Calculated properties

Formula & Space group & Case & Functional & Remark & Result \\
\hline
La12Ru6Sn & Im-3 & - & DFT-r2SCAN & - & size of the Ru NMR quadrupolar coupling C$_Q$ 67.4 MHz; max. NQR freq. (Ru) 18.4 MHz; Sn-site V$_{zz}$ 0.00 ×10²¹ V/m² \\
FeCo5Al6 & Cmmm & - & DFT-r2SCAN & - & plasma frequency 3.89 eV; rms band velocity at the Fermi level 6.04 ×10⁵ m/s; interconnect figure of merit ρλ 21.2 ×10⁻¹⁶ Ω m²; minimum plasma frequency 3.85 eV; ħω_p (max) 3.92 eV; best-axis ρλ 20.4 ×10⁻¹⁶ Ω m² \\
MgCd$_3$ZnS$_3$Se$_2$ & P1, no. 1 & P1-ordered, unlike-pair fraction 47% & DFT-PBEsol & doubtful: it relaxed to a cell whose proportions differ from the given one's by over 8% & E$_{form}$ -0.78 eV/atom \\
Ag$_2$NiCl$_4$ & Cmmm, no. 65 & - & r2SCAN+U & - & energy above the convex hull 22 meV per atom; density 4.29 g/cm³ \\
K$_2$NiAs$_2$ & Cmcm, no. 63 & - & r2SCAN+rVV10 shifted to the HSE06 gap & - & static index of refraction (electronic only) 2.74; electronic dielectric constant 7.53; index of refraction at 589 nm 4.00; long-wavelength Δn 0.255; Δn(589 nm) 1.338; threshold energy for direct absorption of 1 per micrometer 1.94 eV \\
MgSiSb$_2$ & I$\bar{4}$2d, no. 122 & - & r2SCAN+rVV10 & - & density 4.11 g/cm³; decomposition energy (negative if stable) 111 meV per atom; cohesive energy per atom 3.15 eV/atom \\
1L-WSi$_2$N$_4$ contacted by Y (0001) & - & - & r2SCAN+rVV10 & the sheet didn't stay whole & work of adhesion W$_{adh}$ for rigid separation 2.174 J/m^2; monolayer–substrate separation 2.622 Å; contact work function 3.167 eV; vacuum level with the sheet relative to that without it 0.810 eV \\
ScFeIr & Imma, no. 74 & - & r2SCAN + spin-orbit coupling & - & anisotropy constant K 4.87 MJ/m³; E$_{MCA}$ 1.4 meV per magnetic atom; magnetocrystalline anisotropy field μ₀H_A 19 T; magnetic hardness parameter κ 3.94; upper limit of the energy product 79 kJ/m³; magnetic polarization J (spin only) 0.63 T \\
ZrGaSi$_2$ & I4/mmm, no. 139 & - & DFT-PBEsol & - & volume 15.8 Å³/atom \\
SrPd$_5$P$_2$ & Immm, no. 71 & - & DFT-r2SCAN & - & unscreened free-electron (Drude) plasma energy 3.47 eV; minimum unscreened plasma energy over polarizations 2.88 eV; solar absorptance of an opaque sample 46 %; visible transmittance T$_{vis}$ at a film thickness of 10 nm 34 %; mean imaginary part of the interband dielectric function from 800 to 2500 nm 27 \\
a-Al$_{22.6}$Si$_{19.3}$O$_{29.7}$N$_{28.5}$ & - & - & r2SCAN+rVV10 & a learned potential made the glass & ⟨Z*⟩ of Al 2.74 e; ⟨Z*⟩ of N -2.28 e; ⟨Z*⟩ of O -1.95 e; ⟨Z*⟩ of Si 3.15 e \\
RbLiPdCl$_6$ & P312, no. 149 & - & r2SCAN+rVV10 & - & volume 27.5 Å³/atom \\
molybdenum triboride & R$\bar{3}$m, no. 166 & - & WC & - & E$_{form}$ -0.34 eV/atom \\
Ba$_4$Co$_6$F$_{19}$ & C2, no. 5 & - & r2SCAN+U shifted to the HSE06 gap & - & calculated energy difference ΔE (absorption onset minus band gap) 0.05 eV; threshold energy for direct absorption of 10 per micrometer 2.09 eV \\
La$_2$Co & P$\bar{1}$, no. 2 & - & DFT-r2SCAN & - & mean Bader basin volume V$_{Bader}$ of La 32.8 Å3; mean Bader basin volume V$_{Bader}$ of Co 21.5 Å3 \\
BaDy$_2$MnO$_5$ & Pnma, no. 62 & - & r2SCAN+U & - & minimum Mn–O interatomic distance 2.02 Å; minimum Dy–O interatomic distance 2.28 Å; minimum Ba–O interatomic distance 2.75 Å \\